Computed values

crystal	symmetry	method	remark	result
ZrSeS	Pmn2<sub>1</sub>	r2SCAN+rVV10	-	formation energy relative to the convex hull 10 meV atom⁻¹; cohesive energy E<sub>c</sub> 5.59 eV/atom; mass per unit volume 4.52 g/cm3
C<sub>16</sub>H<sub>18</sub>S<sub>2</sub>	P-1	r2SCAN+rVV10	-	formation energy relative to the convex hull 117 meV atom⁻¹; cohesive energy E<sub>c</sub> 4.81 eV/atom; mass per unit volume 1.37 g/cm3
Rb<sub>2</sub>SiAs<sub>2</sub>	Ibam	r2SCAN+rVV10	-	formation energy relative to the convex hull 0.0 meV atom⁻¹; cohesive energy E<sub>c</sub> 3.10 eV/atom; mass per unit volume 3.66 g/cm3
Na3CeBi3Se8	No. 166	r2SCAN+rVV10	-	formation energy relative to the convex hull 40 meV atom⁻¹; cohesive energy E<sub>c</sub> 3.50 eV/atom; mass per unit volume 5.80 g/cm3; ΔH<sub>f</sub> (incl. SOC) -0.970 eV/atom
cesium potassium neptunium sulfide Cs<sub>2</sub>KNp<sub>3</sub>S<sub>8</sub>	R3m	r2SCAN+rVV10	-	formation energy relative to the convex hull 101 meV atom⁻¹; cohesive energy E<sub>c</sub> 4.60 eV/atom; mass per unit volume 4.52 g/cm3; ΔH<sub>f</sub> (incl. SOC) -1.618 eV/atom
C<sub>18</sub>H<sub>21</sub>N	P-1	r2SCAN+rVV10	-	formation energy relative to the convex hull 136 meV atom⁻¹; cohesive energy E<sub>c</sub> 4.86 eV/atom; mass per unit volume 1.27 g/cm3
C6H4ClOTl	I-4	r2SCAN+rVV10	-	formation energy relative to the convex hull 294 meV atom⁻¹; cohesive energy E<sub>c</sub> 4.97 eV/atom; mass per unit volume 3.21 g/cm3; ΔH<sub>f</sub> (incl. SOC) -0.176 eV/atom
Na3AlS3	P21/c	r2SCAN meta-GGA	-	formation energy relative to the convex hull 0.0 meV atom⁻¹; cohesive energy E<sub>c</sub> 3.64 eV/atom; mass per unit volume 2.07 g/cm3
sodium actinium tungsten oxide NaAcW<sub>2</sub>O<sub>8</sub>	I-4	r2SCAN meta-GGA	-	formation energy relative to the convex hull 0.0 meV atom⁻¹; cohesive energy E<sub>c</sub> 6.36 eV/atom; mass per unit volume 7.05 g/cm3; ΔH<sub>f</sub> (incl. SOC) -2.749 eV/atom
manganese titanium oxide MnTiO<sub>4</sub>	P2<sub>1</sub>/c	r2SCAN+U	-	formation energy relative to the convex hull 18 meV atom⁻¹; mass per unit volume 4.68 g/cm3
HfZrGe2O8	I-4m2	r2SCAN meta-GGA	-	formation energy relative to the convex hull 21 meV atom⁻¹; cohesive energy E<sub>c</sub> 6.34 eV/atom; mass per unit volume 6.43 g/cm3; ΔH<sub>f</sub> (incl. SOC) -2.792 eV/atom
Na2ZnGeSe4	I-4	r2SCAN+rVV10	-	formation energy relative to the convex hull 20 meV atom⁻¹; cohesive energy E<sub>c</sub> 3.21 eV/atom; mass per unit volume 4.05 g/cm3
CdInPSe	R3m	r2SCAN+rVV10	-	formation energy relative to the convex hull 18 meV atom⁻¹; cohesive energy E<sub>c</sub> 3.08 eV/atom; mass per unit volume 5.22 g/cm3
tin vanadium bromide Sn<sub>3</sub>VBr<sub>8</sub>	R-3m	r2SCAN+U+rVV10	-	formation energy relative to the convex hull 57 meV atom⁻¹; mass per unit volume 4.50 g/cm3; ΔH<sub>f</sub> (incl. SOC) -0.859 eV/atom
NdDyH<sub>2</sub>I<sub>4</sub>	P-6m2	r2SCAN+rVV10	4f levels left out	formation energy relative to the convex hull 6 meV atom⁻¹; mass per unit volume 6.19 g/cm3; ΔH<sub>f</sub> (incl. SOC) -1.400 eV/atom
rubidium strontium holmium bromide RbSrHoBr<sub>6</sub>	P-31c	r2SCAN+rVV10	4f levels left out	formation energy relative to the convex hull 33 meV atom⁻¹; mass per unit volume 3.91 g/cm3
KTl2CaCl5	Cmc21	r2SCAN+rVV10	-	formation energy relative to the convex hull 70 meV atom⁻¹; cohesive energy E<sub>c</sub> 3.53 eV/atom; mass per unit volume 3.97 g/cm3; ΔH<sub>f</sub> (incl. SOC) -1.893 eV/atom
potassium beryllium vanadium selenide KBeVSe<sub>3</sub>	Cmcm	r2SCAN meta-GGA	-	formation energy relative to the convex hull 16 meV atom⁻¹; cohesive energy E<sub>c</sub> 3.92 eV/atom; mass per unit volume 4.11 g/cm3
C<sub>16</sub>H<sub>13</sub>BrO	P-1	r2SCAN+rVV10	-	formation energy relative to the convex hull 188 meV atom⁻¹; cohesive energy E<sub>c</sub> 5.15 eV/atom; mass per unit volume 1.62 g/cm3
sodium lead uranium fluoride Na<sub>2</sub>PbUF<sub>8</sub>	Pmmm	r2SCAN+U	-	formation energy relative to the convex hull 35 meV atom⁻¹; mass per unit volume 5.93 g/cm3
potassium strontium actinium sulfide KSr<sub>2</sub>AcS<sub>4</sub>	P2/m	r2SCAN+rVV10	-	formation energy relative to the convex hull 41 meV atom⁻¹; cohesive energy E<sub>c</sub> 4.92 eV/atom; mass per unit volume 4.16 g/cm3; ΔH<sub>f</sub> (incl. SOC) -2.298 eV/atom
TlAgSO<sub>4</sub>	P6<sub>3</sub>	r2SCAN meta-GGA	-	formation energy relative to the convex hull 19 meV atom⁻¹; cohesive energy E<sub>c</sub> 3.92 eV/atom; mass per unit volume 5.67 g/cm3; ΔH<sub>f</sub> (incl. SOC) -1.133 eV/atom
strontium bismuth gallium oxide Sr<sub>2</sub>BiGaO<sub>6</sub>	I4/m	r2SCAN meta-GGA	-	formation energy relative to the convex hull 22 meV atom⁻¹; cohesive energy E<sub>c</sub> 4.76 eV/atom; mass per unit volume 7.02 g/cm3; ΔH<sub>f</sub> (incl. SOC) -2.137 eV/atom
WNBr3	P-1	r2SCAN+rVV10	-	formation energy relative to the convex hull 0.0 meV atom⁻¹; cohesive energy E<sub>c</sub> 4.10 eV/atom; mass per unit volume 5.26 g/cm3; ΔH<sub>f</sub> (incl. SOC) -0.558 eV/atom
Zr<sub>2</sub>O(AsO<sub>4</sub>)<sub>2</sub>	C2/m	r2SCAN meta-GGA	-	formation energy relative to the convex hull 0.0 meV atom⁻¹; cohesive energy E<sub>c</sub> 5.74 eV/atom; mass per unit volume 4.25 g/cm3
rubidium potassium zinc arsenide Rb<sub>2</sub>K<sub>2</sub>ZnAs<sub>2</sub>	R-3m	r2SCAN+rVV10	-	formation energy relative to the convex hull 6 meV atom⁻¹; cohesive energy E<sub>c</sub> 2.17 eV/atom; mass per unit volume 2.93 g/cm3
beryllium vanadium oxide BeV<sub>2</sub>O<sub>6</sub>	C2/c	r2SCAN meta-GGA	-	formation energy relative to the convex hull 6 meV atom⁻¹; cohesive energy E<sub>c</sub> 5.94 eV/atom; mass per unit volume 2.54 g/cm3
zinc palladium fluoride ZnPdF<sub>5</sub>	C2/c	r2SCAN meta-GGA	-	formation energy relative to the convex hull 70 meV atom⁻¹; cohesive energy E<sub>c</sub> 3.31 eV/atom; mass per unit volume 4.61 g/cm3
silver scandium selenide AgSc<sub>5</sub>Se<sub>8</sub>	F-43m	r2SCAN+rVV10	-	formation energy relative to the convex hull 58 meV atom⁻¹; cohesive energy E<sub>c</sub> 5.00 eV/atom; mass per unit volume 4.57 g/cm3
Ba3HfZr2O9	P-3m1	r2SCAN meta-GGA	-	formation energy relative to the convex hull 0.0 meV atom⁻¹; cohesive energy E<sub>c</sub> 6.91 eV/atom; mass per unit volume 6.87 g/cm3; ΔH<sub>f</sub> (incl. SOC) -3.615 eV/atom
CeCo5P3	No. 62	r2SCAN meta-GGA	-	formation energy relative to the convex hull 0.0 meV atom⁻¹; cohesive energy E<sub>c</sub> 4.94 eV/atom; mass per unit volume 7.86 g/cm3
Rb<sub>3</sub>TiOF<sub>5</sub>	I4mm	r2SCAN meta-GGA	-	formation energy relative to the convex hull 0.0 meV atom⁻¹; cohesive energy E<sub>c</sub> 4.66 eV/atom; mass per unit volume 3.66 g/cm3